With r2SCAN, we obtain for tetragonal CrNi6Sn intermetallic [P4/mmm] a magnetic moment of 2.18 μB/formula unit.
Calculations on orthorhombic indium tin sulfide (InSn2S4) [Cmmm] with r2SCAN+rVV10 yield a magnetic moment of 0.00 μB/formula unit.
Calculations on tetragonal mercury beryllium fluoride (HgBeF4) [I4_1/amd] with r2SCAN yield a magnetic moment of 0.00 μB/formula unit.
With r2SCAN, we obtain for Re2Ru3Ir7 [Amm2] a magnetic moment of 0.00 μB/formula unit.
Calculations on rhombohedral CoAg intermetallic [R-3m] with PBEsol+SOC (remark: another spin order may be lower) yield a magnetic moment of 1.71 μB/formula unit.
With r2SCAN, we obtain for tetragonal Ta8Mo intermetallic [I4/mmm] a magnetic moment of 0.00 μB/formula unit.
With r2SCAN+rVV10, we obtain for orthorhombic sodium calcium selenide (Na2CaSe2) [Pbcn] a magnetic moment of 0.00 μB/formula unit.
Calculations on trigonal europium cadmium arsenide (EuCd2As2) [P-3m1] with RPBE yield a magnetic moment of 6.99 μB/formula unit.
With PBE, we obtain for orthorhombic Ba3MnAg10 intermetallic [Immm] a magnetic moment of 0.00 μB/formula unit.
Calculations on Be2Si3CN4 [P-4m2] with HSE06 yield a magnetic moment of 0.00 μB/formula unit.
With r2SCAN, we obtain for LaB3C3 clathrate a magnetic moment of 0.00 μB/formula unit.
Calculations on orthorhombic tin(II) telluride [Pnma] with r2SCAN yield a magnetic moment of 0.00 μB/formula unit.